Computed values

Al₃As₂GaN₂ [No. 156]; PBEsol; cell volume V 129.3 Å³; number of formula units Z 1
B₄FeTh [No. 65]; r2SCAN; volume of the unit cell (Z = 4) 256.5 Å³
SrCaRu2O6 [Imm2]; LDA; cell volume V (20 atoms) 224.9 Å³
Al₆Cu₂Ru [No. 164]; PET-MAD-S 1.6 (machine-learned potential); conventional cell volume (Z = 1) 146.1 Å³
ordered ZnS₀.₅Te₀.₅ [No. 156]; r2SCAN; unit cell volume (8 atoms) 191.6 Å³
Ti2PtRhCu2Al2 [P-4m2]; SevenNet-0 (machine-learned potential) (remark: doubtful: it relaxed to a cell whose proportions differ from the given one's by over 8%); cell volume V (8 atoms) 113.7 Å³; volume per atom 14.22 Å³
Mg₂O₅SnZn₂ [No. 160]; BEEF-vdW; cell volume V (hexagonal axes, Z = 3) 409.8 Å³; volume per atom 13.66 Å³
Ca₂H₂Tl₂Yb [No. 139]; r2SCAN; unit cell volume (14 atoms) 301.8 Å³
GeSiSn₃ [No. 74]; LDA; volume of the unit cell 553.5 Å³; number of formula units Z 4
Ni5Si3 [Cmmm]; PET-OMat-S (machine-learned potential); unit-cell volume 175.5 Å³; number of formula units Z 2; volume per atom 10.97 Å³
AgNb₂ [No. 129]; r²SCAN+rVV10; conventional cell volume 105.6 Å³; number of atoms in the cell 6
Hf₃S₄Se₄V [No. 6]; rVV10; volume of the conventional unit cell 275.6 Å³; number of atoms in the cell 12; volume per atom 22.97 Å³
CuPd2AuSn2 [P-3m1]; r2SCAN; unit cell volume 102.8 Å³; number of formula units Z 1; volume per atom 17.14 Å³
Al4SnSb2Te [I-42m]; r²SCAN+rVV10; unit cell volume 473.4 Å³; number of formula units Z 2
NbW [No. 65]; PBE; unit cell volume 67.79 Å³; number of atoms in the cell 4
AsGa₃NP [No. 44]; r2SCAN; unit-cell volume (Z = 2) 211.9 Å³; volume per atom 17.66 Å³
CdFIO₃ [No. 19]; HSE06; conventional cell volume (24 atoms) 356.9 Å³
Ir₃Mg₂Sb [No. 164]; r2SCAN; unit cell volume 92.40 Å³; number of atoms in the cell 6; volume per atom 15.40 Å³
SrSnP [P4/nmm]; r2SCAN; cell volume 172.2 Å³; number of formula units Z 2
AlBCdO₆Sn [No. 146]; PET-OMat-S (machine-learned potential); unit cell volume (hexagonal axes) 360.5 Å³; number of atoms in the cell 30
SbScSe2Te [R3m]; PBE+D3(BJ); unit cell volume (hexagonal axes) 393.3 Å³; number of formula units Z 3; volume per atom 26.22 Å³
W2GeSi [P-6m2]; PBEsol; unit cell volume 60.52 Å³; number of atoms in the cell 4; volume per atom 15.13 Å³
NbV₅Zn₂ [No. 115]; r2SCAN; unit cell volume 114.7 Å³; number of atoms in the cell 8; volume per atom 14.34 Å³
Al₅CoNi₂PtRu [No. 38]; PBE; unit cell volume 257.3 Å³; number of formula units Z 2